DFT results

formula; symmetry; method; result
Ba4Zr3PbO12; Im-3m; DFT (r2SCAN); "volume of the conventional unit cell 602.3 Å³; number of atoms in the cell 40"
tetragonal BaIr2In2; I4/mmm, #139; DFT (r2SCAN); "volume of the conventional unit cell 234.7 Å³; number of formula units Z 2"
YVSi2S2; P4mm; DFT-PBEsol; volume of the conventional unit cell (Z = 1) 97.20 Å³
TiNb4Te2S6; P63/mmc; DFT (r2SCAN); volume of the conventional unit cell (26 atoms) 511.7 Å³
rhombohedral ScV3O6; R3, #146; DFT (r2SCAN); "volume of the conventional unit cell (hexagonal axes) 312.5 Å³; number of atoms in the cell 30"
monoclinic CoPtCu3; Cm, #8; EAM (force field); volume of the conventional unit cell (Z = 2) 121.1 Å³
Be4TeS3; Pm; rVV10; volume of the conventional unit cell (8 atoms) 145.2 Å³
tetragonal PtPd2Au; P4/mmm, #123; PET-MAD-S 1.6 (machine-learned potential); volume of the conventional unit cell (4 atoms) 62.81 Å³
tetragonal SiSeS; I-42d, #122; DFT (r2SCAN); volume of the conventional unit cell (Z = 16) 2340 Å³
trigonal TaWN; P3m1, #156; PET-MAD-S 1.6 (machine-learned potential); volume of the conventional unit cell (Z = 1) 38.33 Å³
trigonal Zn5CdSe3Te3; P31m, #157; PET-MAD-S 1.6 (machine-learned potential); volume of the conventional unit cell (12 atoms) 318.9 Å³
tetragonal TaNbPd; P4/nmm, #129; hybrid DFT (HSE06); "volume of the conventional unit cell 101.1 Å³; number of formula units Z 2"
orthorhombic MgF2·5H2O; Pbcn, #60; r²SCAN+D3; "volume of the conventional unit cell 589.0 Å³; number of formula units Z 4"
Sr2Sb2O7; Imma; hybrid DFT (HSE06); "volume of the conventional unit cell (44 atoms) 597.1 Å³; volume per atom 13.57 Å³"
orthorhombic Si3Ge5; Amm2, #38; GFN1-xTB (tight binding); "volume of the conventional unit cell 392.7 Å³; number of atoms in the cell 16"
orthorhombic LiRh2Ge; Immm, #71; hybrid DFT (HSE06); "volume of the conventional unit cell 99.35 Å³; number of atoms in the cell 8"
rhombohedral metallic silver (Ag); R-3m, #166; DFT-PBE; volume of the conventional unit cell (hexagonal axes, 9 atoms) 160.5 Å³
tetragonal MgPbS2; P-4m2, #115; WC; volume of the conventional unit cell (Z = 1) 115.5 Å³
tetragonal CaCu2Al2; I4/mmm, #139; DFT (r2SCAN); "volume of the conventional unit cell 177.0 Å³; number of formula units Z 2"
TiNbN2; P4/mmm; rVV10; volume of the conventional unit cell (Z = 1) 41.94 Å³
trigonal BaSr2Ti3O9; P-3m1, #164; rigid-ion Morse (force field); "volume of the conventional unit cell 184.9 Å³; number of atoms in the cell 15"
InAlN2; R3m; PET-OMat-S (machine-learned potential); "volume of the conventional unit cell (hexagonal axes) 159.0 Å³; number of formula units Z 3"
chalcopyrite lithium aluminum ditelluride; -; r²SCAN+rVV10; volume of the conventional unit cell (Z = 4) 474.6 Å³
tetragonal BeHg2ZnTe4; P-4m2, #115; hybrid DFT (HSE06); "volume of the conventional unit cell (8 atoms) 241.2 Å³; volume per atom 30.15 Å³"
tetragonal FeNi12Sb3; P4/mmm, #123; DFT (r2SCAN); volume of the conventional unit cell (16 atoms) 194.6 Å³
rhombohedral AsSbSTe2; R3m, #160; PBE+D3(BJ); "volume of the conventional unit cell (hexagonal axes) 397.1 Å³; number of atoms in the cell 15"
monoclinic Zn2SeTe; Cm, #8; Stillinger-Weber (force field); "volume of the conventional unit cell 409.6 Å³; number of atoms in the cell 16; volume per atom 25.60 Å³"
trigonal In5GaP3Sb3; P3m1, #156; DFT (r2SCAN); "volume of the conventional unit cell (12 atoms) 352.4 Å³; volume per atom 29.37 Å³"
cubic Hf3NbN4; Pm-3m, #221; DFT-PBE; "volume of the conventional unit cell 91.56 Å³; number of atoms in the cell 8; volume per atom 11.44 Å³"
orthorhombic Pt3Co3Al2; Pmmm, #47; PET-OMat-S (machine-learned potential); volume of the conventional unit cell (Z = 1) 107.1 Å³
cubic cesium hexaiodohafnate (Cs2HfI6); Fm-3m, #225; DFT (r2SCAN); "volume of the conventional unit cell 1642 Å³; number of atoms in the cell 36; volume per atom 45.61 Å³"
orthorhombic Pd5CuBi2; Pmma, #51; DFT (r2SCAN); "volume of the conventional unit cell 273.1 Å³; number of formula units Z 2"